Computed values

At the r2SCAN+rVV10 level, amorphous Si–Zr–O–N (29.1 at.% Si, 6 at.% Zr, 54.5 at.% O and 10.4 at.% N) (remark: a learned potential made the glass; this method failed its lab check; its conductivities tend to be low) shows a Allen-Feldman thermal conductivity (100 K) of 0.399 W/(m K), a Allen-Feldman thermal conductivity (150 K) of 0.560 W/(m K), a Allen-Feldman thermal conductivity (200 K) of 0.673 W/(m K), a Allen-Feldman thermal conductivity (250 K) of 0.755 W/(m K), a Allen-Feldman thermal conductivity (400 K) of 0.906 W/(m K) and a Allen-Feldman thermal conductivity (500 K) of 0.961 W/(m K).
At the r2SCAN+rVV10 level, amorphous Hf–La–Si–Ba–O–N (21.6 at.% Hf, 10.4 at.% La, 3 at.% Si, 2.2 at.% Ba, 53.9 at.% O and 8.8 at.% N) (remark: a learned potential made the glass; this method failed its lab check; its conductivities tend to be low) shows a Allen-Feldman thermal conductivity (100 K) of 0.379 W/(m K), a Allen-Feldman thermal conductivity (150 K) of 0.501 W/(m K), a Allen-Feldman thermal conductivity (200 K) of 0.589 W/(m K), a Allen-Feldman thermal conductivity (250 K) of 0.652 W/(m K), a Allen-Feldman thermal conductivity (400 K) of 0.750 W/(m K) and a Allen-Feldman thermal conductivity (500 K) of 0.780 W/(m K).
At the r2SCAN+rVV10 level, amorphous Ge33Sb26Te30S11 (remark: a learned potential made the glass; this method failed its lab check; its conductivities tend to be low) shows a Allen-Feldman thermal conductivity (100 K) of 0.153 W/(m K), a Allen-Feldman thermal conductivity (150 K) of 0.160 W/(m K), a Allen-Feldman thermal conductivity (200 K) of 0.163 W/(m K), a Allen-Feldman thermal conductivity (250 K) of 0.164 W/(m K), a Allen-Feldman thermal conductivity (400 K) of 0.166 W/(m K) and a Allen-Feldman thermal conductivity (500 K) of 0.166 W/(m K).
According to r2SCAN+rVV10, amorphous Ta17.4Zr13.1O69.6 (remark: a learned potential made the glass; this method failed its lab check; its conductivities tend to be low) has a Allen-Feldman thermal conductivity (100 K) of 0.415 W/(m K), a Allen-Feldman thermal conductivity (150 K) of 0.574 W/(m K), a Allen-Feldman thermal conductivity (200 K) of 0.689 W/(m K), a Allen-Feldman thermal conductivity (250 K) of 0.773 W/(m K), a Allen-Feldman thermal conductivity (400 K) of 0.913 W/(m K) and a Allen-Feldman thermal conductivity (500 K) of 0.958 W/(m K).
At the r2SCAN+rVV10 level, amorphous Hf25.3Y5.1Ti3.8O65.8 (remark: a learned potential made the glass; this method failed its lab check; its conductivities tend to be low) shows a Allen-Feldman thermal conductivity (100 K) of 0.413 W/(m K), a Allen-Feldman thermal conductivity (150 K) of 0.578 W/(m K), a Allen-Feldman thermal conductivity (200 K) of 0.703 W/(m K), a Allen-Feldman thermal conductivity (250 K) of 0.795 W/(m K), a Allen-Feldman thermal conductivity (400 K) of 0.942 W/(m K) and a Allen-Feldman thermal conductivity (500 K) of 0.987 W/(m K).
At the r2SCAN+rVV10 level, amorphous Zn16.5In11.5Sn10.3Ga2.9O58.8 (remark: a learned potential made the glass; this method failed its lab check; its conductivities tend to be low) shows a Allen-Feldman thermal conductivity (100 K) of 0.443 W/(m K), a Allen-Feldman thermal conductivity (150 K) of 0.573 W/(m K), a Allen-Feldman thermal conductivity (200 K) of 0.661 W/(m K), a Allen-Feldman thermal conductivity (250 K) of 0.721 W/(m K), a Allen-Feldman thermal conductivity (400 K) of 0.813 W/(m K) and a Allen-Feldman thermal conductivity (500 K) of 0.840 W/(m K).
According to r2SCAN+rVV10, amorphous SiN:H (38 at.% Si, 27 at.% N and 35 at.% H, ρ = 2.098 g/cm³) (remark: a learned potential made the glass; this method failed its lab check; its conductivities tend to be low) has a Allen-Feldman thermal conductivity (100 K) of 0.305 W/(m K), a Allen-Feldman thermal conductivity (150 K) of 0.431 W/(m K), a Allen-Feldman thermal conductivity (200 K) of 0.522 W/(m K), a Allen-Feldman thermal conductivity (250 K) of 0.591 W/(m K), a Allen-Feldman thermal conductivity (400 K) of 0.718 W/(m K) and a Allen-Feldman thermal conductivity (500 K) of 0.763 W/(m K).
At the r2SCAN+rVV10 level, amorphous InGeSbSe (atomic ratio In:Ge:Sb:Se = 10:21:29:40) (remark: a learned potential made the glass; this method failed its lab check; its conductivities tend to be low) shows a Allen-Feldman thermal conductivity (100 K) of 0.161 W/(m K), a Allen-Feldman thermal conductivity (150 K) of 0.170 W/(m K), a Allen-Feldman thermal conductivity (200 K) of 0.174 W/(m K), a Allen-Feldman thermal conductivity (250 K) of 0.176 W/(m K), a Allen-Feldman thermal conductivity (400 K) of 0.177 W/(m K) and a Allen-Feldman thermal conductivity (500 K) of 0.178 W/(m K).
At the r2SCAN+rVV10 level, amorphous GeSeS (atomic ratio Ge:Se:S = 8:61:31) (remark: a learned potential made the glass; this method failed its lab check; its conductivities tend to be low) shows a Allen-Feldman thermal conductivity (100 K) of 0.120 W/(m K), a Allen-Feldman thermal conductivity (150 K) of 0.125 W/(m K), a Allen-Feldman thermal conductivity (200 K) of 0.127 W/(m K), a Allen-Feldman thermal conductivity (250 K) of 0.128 W/(m K), a Allen-Feldman thermal conductivity (400 K) of 0.130 W/(m K) and a Allen-Feldman thermal conductivity (500 K) of 0.130 W/(m K).
According to r2SCAN+rVV10, amorphous SiTeSe (atomic ratio Si:Te:Se = 37:40:23) (remark: a learned potential made the glass; this method failed its lab check; its conductivities tend to be low) has a Allen-Feldman thermal conductivity (600 K) of 0.137 W/(m K).
At the r2SCAN+rVV10 level, amorphous Hf17.9Ta8.3La7O66.9 (remark: a learned potential made the glass; this method failed its lab check; its conductivities tend to be low) shows a Allen-Feldman thermal conductivity (100 K) of 0.401 W/(m K), a Allen-Feldman thermal conductivity (150 K) of 0.544 W/(m K), a Allen-Feldman thermal conductivity (200 K) of 0.651 W/(m K), a Allen-Feldman thermal conductivity (250 K) of 0.729 W/(m K), a Allen-Feldman thermal conductivity (400 K) of 0.854 W/(m K) and a Allen-Feldman thermal conductivity (500 K) of 0.893 W/(m K).
At the r2SCAN+rVV10 level, amorphous Al22.6Zr14.5O62.9 (remark: a learned potential made the glass; this method failed its lab check; its conductivities tend to be low) shows a Allen-Feldman thermal conductivity (100 K) of 0.489 W/(m K), a Allen-Feldman thermal conductivity (150 K) of 0.742 W/(m K), a Allen-Feldman thermal conductivity (200 K) of 0.935 W/(m K), a Allen-Feldman thermal conductivity (250 K) of 1.08 W/(m K), a Allen-Feldman thermal conductivity (400 K) of 1.31 W/(m K) and a Allen-Feldman thermal conductivity (500 K) of 1.39 W/(m K).
According to r2SCAN+rVV10, amorphous Sb48Te35Se17 (remark: a learned potential made the glass; this method failed its lab check; its conductivities tend to be low) has a Allen-Feldman thermal conductivity (100 K) of 0.154 W/(m K), a Allen-Feldman thermal conductivity (150 K) of 0.160 W/(m K), a Allen-Feldman thermal conductivity (200 K) of 0.163 W/(m K), a Allen-Feldman thermal conductivity (250 K) of 0.164 W/(m K), a Allen-Feldman thermal conductivity (400 K) of 0.166 W/(m K) and a Allen-Feldman thermal conductivity (500 K) of 0.166 W/(m K).
According to r2SCAN+rVV10, amorphous Zn27.6Ga7.6Si5.3In4O55.6 (remark: a learned potential made the glass; this method failed its lab check; its conductivities tend to be low) has a Allen-Feldman thermal conductivity (100 K) of 0.443 W/(m K), a Allen-Feldman thermal conductivity (150 K) of 0.561 W/(m K), a Allen-Feldman thermal conductivity (200 K) of 0.638 W/(m K), a Allen-Feldman thermal conductivity (250 K) of 0.689 W/(m K), a Allen-Feldman thermal conductivity (400 K) of 0.766 W/(m K) and a Allen-Feldman thermal conductivity (500 K) of 0.790 W/(m K).
According to r2SCAN+rVV10, amorphous Al37.6Hf2O60.4 (remark: a learned potential made the glass; this method failed its lab check; its conductivities tend to be low) has a Allen-Feldman thermal conductivity (100 K) of 0.522 W/(m K), a Allen-Feldman thermal conductivity (150 K) of 0.856 W/(m K), a Allen-Feldman thermal conductivity (200 K) of 1.12 W/(m K), a Allen-Feldman thermal conductivity (250 K) of 1.32 W/(m K), a Allen-Feldman thermal conductivity (400 K) of 1.65 W/(m K) and a Allen-Feldman thermal conductivity (500 K) of 1.76 W/(m K).
According to r2SCAN+rVV10, amorphous Ti24.8Ta4.8Zn4.4O66 (remark: a learned potential made the glass; this method failed its lab check; its conductivities tend to be low) has a Allen-Feldman thermal conductivity (600 K) of 1.24 W/(m K).